DFT results

DFT-r2SCAN predicts that Mg8Ir2Ag [C2/m] has a single-crystal elastic constant C44 of 44.6 GPa, a single-crystal elastic constant C55 of 11.1 GPa, a single-crystal elastic constant C66 of 49.8 GPa, a single-crystal elastic constant C15 of -16.2 GPa, a single-crystal elastic constant C25 of 4.3 GPa and a single-crystal elastic constant C35 of -0.5 GPa.

DFT-r2SCAN predicts that Ca2Ir2Zn3 [C2/m] has a single-crystal elastic constant C44 of 53.2 GPa, a single-crystal elastic constant C55 of 29.1 GPa, a single-crystal elastic constant C66 of 26.3 GPa, a single-crystal elastic constant C15 of -2.7 GPa, a single-crystal elastic constant C25 of 12.6 GPa and a single-crystal elastic constant C35 of 30.2 GPa.

r2SCAN+rVV10 and r2SCAN gives InAl2Sb3 [Cc] a single-crystal elastic constant C44 of 25.5 GPa, a single-crystal elastic constant C55 of 25.2 GPa, a single-crystal elastic constant C66 of 31.2 GPa, a single-crystal elastic constant C15 of 8.3 GPa, a single-crystal elastic constant C25 of -8.2 GPa and a single-crystal elastic constant C35 of 0.0 GPa.

DFT-r2SCAN predicts that Cu3Zn7 [C2/m] has a single-crystal elastic constant C44 of 79.0 GPa, a single-crystal elastic constant C55 of 22.8 GPa, a single-crystal elastic constant C66 of 73.9 GPa, a single-crystal elastic constant C15 of 20.8 GPa, a single-crystal elastic constant C25 of 8.4 GPa and a single-crystal elastic constant C35 of -27.8 GPa.